Simulation summary

| Formula | Space group | Theory | Result |
|---|---|---|---|
| Pb3SnTi2O9 | Cmmm | DFT (LDA) | unit cell volume (30 atoms) 371.4 Å³ |
| trigonal CaAgCoF$_6$ | P-31c, #163 | PBE+U | unit cell volume 262.4 Å³; number of atoms in the cell 18 |
| trigonal MgLu$_2$S$_3$ | P-3m1, #164 | HSE03 | unit cell volume 114.0 Å³; number of atoms in the cell 6 |
| CdIn | Fd-3m | DFT-r2SCAN | unit cell volume (16 atoms) 393.9 Å³ |